Calculated properties

L12 TaRh3 in Pm-3m
functional: optB88-vdW
average DOS within approximately ±0.2 eV of the Fermi level: 0.564 states/eV per atom
Fermi velocity averaged over the Fermi surface: 5.137 10⁵ m/s

Ca2Zn3Al in Cm, No. 8, (010) face, 8.9 Å slab
functional: SOGGA
average DOS within approximately ±0.2 eV of the Fermi level: 0.634 states/eV per atom

CdNbNi2 in P4/mmm, No. 123, lattice parameters set to CdNbPt2 values
functional: vdW-DF-C09
average DOS within approximately ±0.2 eV of the Fermi level: 0.782 states/eV per atom

FeIrPt6 in I4/mmm, No. 139, biaxial ε_∥ = +2%, (001) plane
functional: PBEsol
average DOS within approximately ±0.2 eV of the Fermi level: 0.927 states/eV per atom
spin polarization ratio near the Fermi energy: 12.50 %
highest spin moment of any atom: 3.132 μ_B
magnetocrystalline anisotropy energy density (positive for an easy axis): -4.652 MJ/m³
orbital magnetic moment μ_L of the most magnetic species: 0.070 μ_B
energy relative to the unstrained structure: 13.11 meV per atom

TaNiGa in I4mm
functional: PBEsol
average DOS within approximately ±0.2 eV of the Fermi level: 0.514 states/eV per atom
Fermi velocity averaged over the Fermi surface: 4.735 10⁵ m/s
Hill-averaged shear modulus G_H: 78.57 GPa
Hill-averaged Young's modulus: 207.9 GPa
stiffness matrix element C11: 279.8 GPa
stiffness matrix element C12: 146.5 GPa

VIrGa in I4mm, No. 107
functional: HSE03
average DOS within approximately ±0.2 eV of the Fermi level: 0.554 states/eV per atom
Fermi velocity averaged over the Fermi surface: 4.120 10⁵ m/s

Mg4Pt2Ga3, (100) film, ~14 Å thick, indexed on the ordered crystal's axes, outermost Mg replaced by In
functional: rVV10
average DOS within approximately ±0.2 eV of the Fermi level: 0.283 states/eV per atom

Ti2HfC in P63/mmc
functional: r2SCAN
average DOS within approximately ±0.2 eV of the Fermi level: 0.600 states/eV per atom

Y3PdIn5 in P-62m, -0.75% uniaxial strain along [1-100]
functional: AM05
average DOS within approximately ±0.2 eV of the Fermi level: 0.320 states/eV per atom

Au4AgSn in C2/m, (100) surface, 9.6 Å film
functional: r²SCAN+SOC
remark: doubtful
average DOS within approximately ±0.2 eV of the Fermi level: 0.299 states/eV per atom

Mg2Rh3In in Cmmm, No. 65, under uniaxial strain of -2.25% in the [100] direction, other dimensions fixed
functional: r2SCAN
average DOS within approximately ±0.2 eV of the Fermi level: 0.362 states/eV per atom
energy relative to the unstrained structure: 6.374 meV per atom
tension-positive uniaxial stress: -6.120 GPa

CaMnRuSi2 in I-4m2, No. 119, (100) face, 4.0 Å slab
functional: PBEsol
average DOS within approximately ±0.2 eV of the Fermi level: 0.584 states/eV per atom
spin polarization ratio near the Fermi energy: 5.52 %
highest spin moment of any atom: 3.411 μ_B

Sn2Cd2SeTe3 in R3m, on the lattice of Sn2Ge2SeTe3
functional: LDA
average DOS within approximately ±0.2 eV of the Fermi level: 0.240 states/eV per atom

α-titanium in P63/mmc, No. 194, biaxial ε_∥ = +0.5%, (11-20) plane
functional: r2SCAN
average DOS within approximately ±0.2 eV of the Fermi level: 0.949 states/eV per atom
Fermi velocity averaged over the Fermi surface: 2.944 10⁵ m/s
energy relative to the unstrained structure: 0.187 meV per atom
⟨σ_∥⟩ (tension positive): 0.978 GPa

TaRhP in Pnma, No. 62, (010) face, 3.7 Å slab
functional: r2SCAN
average DOS within approximately ±0.2 eV of the Fermi level: 0.514 states/eV per atom

VNbCSn in P-3m1, No. 164
functional: PBEsol+SOC
average DOS within approximately ±0.2 eV of the Fermi level: 0.573 states/eV per atom